| Formula | Symmetry | Case | Method | Remark | top zone-centre optical mode [cm^-1] |
|---|---|---|---|---|---|
| ordered Cd₀.₅Hg₀.₂₅Zn₀.₂₅Se₀.₇₅S₀.₂₅ | Pmm2 | -1.2% biaxial strain in the (001) plane | PET-MAD-S 1.6 (machine-learned potential) | without LO-TO splitting | 270 |
| Pd₅Mn₃ | Cmmm | - | r2SCAN meta-GGA | without LO-TO splitting | 225 |
| 1T-TaSe2 | P-3m1 | -0.8% uniaxial strain along [11-20] | r²SCAN+D3(BJ) | without LO-TO splitting | 270 |
| Zr₂HfGaN₄ | P2/m | - | r2SCAN meta-GGA | without LO-TO splitting | 582 |
| HoSeO₃F | P2₁/c | - | r2SCAN meta-GGA | without LO-TO splitting | 841 |
| Ti₂Mg₂SrO₇ | Imm2 | -3% uniaxial strain along [100], other dimensions held | GGA-PBEsol | without LO-TO splitting | 790 |
| InSnSb | F-43m | - | HISS+SOC | without LO-TO splitting | 101 |
| ZnNbTa | P4/nmm | - | PET-MAD-S 1.6 (machine-learned potential) | without LO-TO splitting | 203 |
| Ba₂P | I4₁/amd | - | MACE-MPA-0 (machine-learned potential) | without LO-TO splitting | 185 |
| Zr₂S | P6₃/mmc | - | GFN1-xTB (tight binding) | without LO-TO splitting | 158 |
| Cs2As2OF10 | P21/m | - | r2SCAN meta-GGA | has imaginary modes; without LO-TO splitting | 847 |
| Au₃Pt₂ | R-3m | +2% biaxial strain in the (0001) plane, other dimensions held | MACE-MPA-0 (machine-learned potential) | without LO-TO splitting | 127 |
| RuGe₂ | C2/m | at 10 GPa | r2SCAN meta-GGA | without LO-TO splitting | 362 |
| RbKSc2S4 | P-6m2 | - | PET-MAD-S 1.6+D3(BJ) (machine-learned potential) | without LO-TO splitting | 380 |
| CdK₂SiTe₄ | I-42m | - | PET-MAD-S 1.6 (machine-learned potential) | without LO-TO splitting | 336 |
| hcp Ar | P6₃/mmc | - | rVV10 | without LO-TO splitting | 90 |